DFT results

We ran PET-MAD, harmonic, at constant volume, on a structure that the potential relaxed and DFT didn't on Cu4GeO4 [P42/n] and found that its constant-volume heat capacity C_V at 298 K (MLIP, harmonic approximation) is 180.0 J/(mol K).
We ran self-consistent phonons (a learned potential corrected by r2SCAN+rVV10, on DFT's structure as the potential relaxed it when warm) on Cd5SeS4 [R3m] (temperature: 20) and found that its SCPH lattice vibrational free energy at 20 K (r2SCAN-corrected machine-learned force field) is 30.4 meV per atom, its SCPH phonon entropy S_ph(20 K) from an ML potential with an r²SCAN correction is 14 J/(mol K) and its dynamical stabilization temperature (SCPH, r2SCAN-corrected potential) is 0.0 K.
We ran PBEsol+DMFT on the (101) face of Ta5Fe [P4/mmm] (9.1 Å thick film) and found that its electronic heat capacity coefficient is 17.448 mJ/(mol K²).
We ran r2SCAN on Ag2CoSn3Se8 [R-3m] and found that its distance to the convex hull is 4 meV per atom, its crystal binding energy relative to isolated atoms is 3.24 eV/atom, its density of states at the Fermi level is 0.20 per eV per atom, its bare electronic specific heat coefficient γ is 6.7 mJ/(mol K²), its crystallographic density D_x is 6.14 g/cc and its ΔE_f with SOC is -0.350 eV/atom.
We ran r2SCAN on La2MgPt2Zn3 [Cm] and found that its distance to the convex hull is 24 meV per atom, its crystal binding energy relative to isolated atoms is 3.94 eV/atom, its density of states at the Fermi level is 0.42 per eV per atom, its bare electronic specific heat coefficient γ is 7.92 mJ/(mol K²), its crystallographic density D_x is 8.82 g/cc and its ΔE_f with SOC is -0.751 eV/atom.
When a-Ge-Te-Sb (30 at.% Te and 20 at.% Sb, balance Ge) is calculated with r2SCAN+rVV10 (remark: a learned potential made the glass), the vibrational entropy (300 K) is 5.17 k_B per atom and the zero-point vibrational energy is 23.6 meV per atom.
When LiGaAl2O5 [Ima2] is calculated with a learned potential, harmonic, at constant volume, without any electrons' part, on a structure that the potential relaxed and DFT didn't, the constant-volume heat capacity C_V at 298 K (MLIP, harmonic approximation) is 152.1 J/(mol K).
When LuAl3O6 [C2/c] is calculated with PET-MAD, harmonic, on a structure that the potential relaxed and DFT didn't, the MLIP ratio of the top to the bottom of the first phonon gap (1 if gapless) is 1.03, the ZPE (MLIP) is 82.4 meV per atom and the vibrational entropy at 298 K from a machine-learning potential is 151 J/(mol K).
When Ru3Rh3Co [R3m] is calculated with PBEsol+DMFT, the electronic heat capacity coefficient is 38.171 mJ/(mol K²).
When Ba2Au3InSn4 [P-4m2] is calculated with r2SCAN, the distance to the convex hull is 3 meV per atom, the crystal binding energy relative to isolated atoms is 3.59 eV/atom, the density of states at the Fermi level is 0.35 per eV per atom, the bare electronic specific heat coefficient γ is 8.2 mJ/(mol K²), the crystallographic density D_x is 8.93 g/cc and the ΔE_f with SOC is -0.623 eV/atom.
When Ba2Al2Se5 [C2/c] is calculated with PET-MAD, harmonic, on a structure that the potential relaxed and DFT didn't, the MLIP ratio of the top to the bottom of the first phonon gap (1 if gapless) is 1.19, the ZPE (MLIP) is 29.6 meV per atom and the vibrational entropy at 298 K from a machine-learning potential is 357.3 J/(mol K).
When Ba2BiSnS5 [Cmc21] is calculated with r2SCAN+rVV10, the distance to the convex hull is 32 meV per atom, the crystal binding energy relative to isolated atoms is 4.27 eV/atom, the density of states at the Fermi level is 0.17 per eV per atom, the bare electronic specific heat coefficient γ is 3.51 mJ/(mol K²), the crystallographic density D_x is 5.10 g/cc and the ΔE_f with SOC is -1.361 eV/atom.